Calculated properties

Formula  Symmetry  Case  measured  Method  Computed bandgap [eV]
Mg2CoSn  P63/mmc  -  -  HSE12s  0.00
CaAgSbTe3  P21/m  -  -  hybrid DFT (HSE06)  1.22
BaTeO4  P21/c  -  -  G0W0 with spin-orbit coupling  5.21
KYCuBr6  C2  -  -  hybrid DFT (HSE06)  2.24
B6O  R-3m  -  -  r2SCAN+rVV10  2.12
Ir2Pb3  P-3m1  -  -  HISS+SOC  0.00
LaRh2B2O  I4/mmm  +4.5% shear strain between [110] and [001]  -  hybrid DFT (HSE06)  0.00
αII-VO(PO4)  -  -  -  r2SCAN+rVV10  2.33
ScCo3C  Pm-3m  -  -  DFT (r2SCAN)  0.00
KAgUSe3  Cmcm  -  -  r2SCAN+rVV10  0.32
TlGaSiF6  P3m1  -  -  DFT (r2SCAN)  5.04
HgTe  P3221  +2% biaxial strain in the (11-20) plane  unstrained HgTe (zincblende, F-43m): band gap = 0.0 eV (298 K, zero-gap, direct)  DFT-LDA  0.87